First-principles data

When Na2AuTeI6 (P1, No. 1) is calculated with r²SCAN+rVV10, the formation energy is -0.56 eV/atom.
We ran vdW-DF3-opt2 on tin oxide (Sn2O3) (P2_1/c, No. 14) and found that its area-normalized exfoliation energy is 20.7 meV/Å^2.
When rubidium cerium bromide (RbCe2Br7) (Cmmm, No. 65) is calculated with r²SCAN+U, the conduction-band effective mass along c is 42 mₑ.
We ran r²SCAN+rVV10 on amorphous AgGeSiS (atomic ratio Ag:Ge:Si:S = 20:12:11:57) (remark: a learned potential made the glass; its conductivities tend to be high) and found that its Cahill–Pohl κ_min at room temperature is 0.47 W m⁻¹ K⁻¹, its high-T Cahill-Watson-Pohl minimum thermal conductivity is 0.49 W m⁻¹ K⁻¹, its P-wave velocity V_P is 3.47 km s⁻¹ and its shear sound velocity is 1.74 km s⁻¹.